Calculations on MgPdAu [Cmcm] with DFT (r2SCAN) yield a formation energy of -0.56 eV per atom. Calculations on C14H13N3O4S [P-1] with r2SCAN+rVV10 yield a formation energy of -0.10 eV per atom.